{"formula": "orthorhombic Mg2InPN4", "sg": "#31", "xc": "BSE on r²SCAN", "nitrogen K-edge XANES linear dichroic signal [Mb]": 2.42, "BSE core-exciton binding energy of the first N K-edge peak [eV]": 0.3}